vdW-DF-cx run on VWIrNi in Pmmm, no. 47 finished: volume = 13.3 Å³ per atom